Computed values

With DFT (r2SCAN), we obtain for monoclinic InNbO4 (P2/c) (+1.5% [010] uniaxial strain) (remark: doubtful) a directional harmonic mean hole mass ⟨1/m_h*⟩⁻¹ of 2.031 m₀.
With DFT (r2SCAN), we obtain for orthorhombic La2Rh8As (Amm2) an imaginary part of the interband dielectric function at 3 eV of 14 and an imaginary part of the interband dielectric function at 5 eV of 7.2.
With r²SCAN+U+rVV10, we obtain for trigonal CsNiCoCl6 (P312) an energy above the convex hull of 93 meV atom⁻¹ and a crystallographic density D_x of 3.11 g/cm3.
Calculations on a Sr self-interstitial (Sr_i) in monoclinic SrB2S4 (P21/c) (at the defect's most favorable μ limit) with r²SCAN with HSE06 band edges (remark: further charges may be stable) yield a defect formation energy of the +2 charge state for E_F at the valence band edge of 1.51 eV, a defect formation energy of the +1 charge state for E_F at the valence band edge of 3.98 eV and a defect formation energy of the 0 charge state for E_F at the valence band edge of 7.20 eV.
With PBEsol+U, we obtain for Ru2O3F3 (R-3) (remark: without LO-TO splitting) an ω_max(Γ) of 850 cm⁻¹.
Calculations on K2YbHgF6 (C2) with DFT (r2SCAN) yield an average QTAIM charge of K of 0.90 e, an average QTAIM charge of Yb of 2.22 e, an average QTAIM charge of Hg of 0.83 e and an average QTAIM charge of F of -0.81 e.
Calculations on orthorhombic Pr4Mg5Ge6 (Cmc21) with DFT (r2SCAN) yield a bulk modulus B of 63 GPa.
Calculations on gamma′-GaSe with r²SCAN+rVV10 yield an average on-site IFC (Ga) of 152 N/m and an average on-site IFC (Se) of 132 N/m.
Calculations on Ga5N3Se3 (Pmm2) with DFT (LDA) yield a calculated electronic band gap of 0.00 eV.
With DFT (r2SCAN), we obtain for hexagonal Pd6Ge2Si (P-62m) an elastic tensor component C11 of 245 GPa, an elastic tensor component C12 of 155 GPa, an elastic tensor component C13 of 155 GPa, an elastic tensor component C33 of 188 GPa and an elastic tensor component C44 of 86.8 GPa.
Calculations on monoclinic Rb3Pr2SmSe6 (C2/m) with r²SCAN+rVV10 yield a volume of 32.3 Å^3/atom.
Calculations on Ag3RhF6 (Fmmm) with DFT (r2SCAN) yield an average Bader volume of Ag of 21.0 Å3, an average Bader volume of Rh of 11.7 Å3 and an average Bader volume of F of 12.7 Å3.
With DFT (r2SCAN), we obtain for cubic Ba2LuBiO6 (Fm-3m) an energy above the convex hull of 0.0 meV atom⁻¹, an E_coh of 5.45 eV atom⁻¹, a crystallographic density D_x of 8.07 g/cm3 and a heat of formation with spin-orbit effects included of -2.627 eV atom⁻¹.
Calculations on Cs2PdO2 (Immm) with DFT (PBEsol) (remark: doubtful) yield a one-third of the trace of the high-frequency dielectric tensor of 5.630 and a direction-averaged n(0) of 2.373.
With DFT (r2SCAN), we obtain for tetragonal MgRu4Sn6 (I-42m) (remark: metallic, and in good metals electrons carry most of the heat) a B/G of 2.47, a longitudinal elastic wave velocity (v_l) of 4.76 km s⁻¹, a transverse elastic wave velocity v_t of 2.44 km s⁻¹, an average sound speed v_avg of 2.73 km s⁻¹, a Debye temperature (Θ_D) of 296 K and a glass limit of κ_lat of 0.71 W/mK.
With hybrid DFT (HSE06), we obtain for Cs2Na2OAt2 (I4/mmm) a volume of 37.7 Å^3/atom.
With DFT (r2SCAN), we obtain for tetragonal Pt2CuGe (P4/mmm) an interband ε_2 averaged over 800–2500 nm of 16.
With DD-RSH-CAM, we obtain for Ca-site Li (Li_Ca) in triclinic Ca2TiSnSi2O10 (P-1) (remark: further charges may be stable) an acceptor ionization energy (-1/0) of 2.66 eV and a charge-state transition level (-1/0) under the CBM of 4.43 eV.
Calculations on Nb4MoMn5 (P4/mmm) with DFT (r2SCAN) yield an interband ε_2 averaged over 800–2500 nm of 37.
With DFT (r2SCAN), we obtain for orthorhombic SrAcGa3 (Cmcm) an average Bader volume of Sr of 23.1 Å3, an average Bader volume of Ac of 28.2 Å3 and an average Bader volume of Ga of 29.7 Å3.
With r²SCAN+rVV10, we obtain for the (0 1 0) face of orthorhombic SrAu2SiTe4 (I222) (AuTe2 termination above SrSi, from the bulk band edges) an E_vac − E_CBM of 4.54 eV.
With DFT (r2SCAN), we obtain for the (1 0 0) face of monoclinic SnGe2O6 (C2/c) (O termination above Sn, from the bulk band edges) a VBM depth below vacuum of 8.71 eV.
With DFT (r2SCAN), we obtain for monoclinic Mn4Ge (C2/m) a volume of 15.1 Å^3/atom.
Calculations on C15 TaV2 (Fd-3m) (under biaxial strain of -1.6% in the (111) plane) with PET-MAD-S 1.6 (machine-learned potential) yield a softest optical mode frequency at q = 0 (negative if unstable) of 148.5 cm⁻¹.